Computed values

GdLuO$_3$ (Pnma) | DFT-r2SCAN | gain of a spin spiral over the lowest collinear order: 0.0 meV per magnetic atom | angle from collinear of the spiral's nearest spins that turn: 0.00 ° | twist of the spin spiral: 0 ° per nm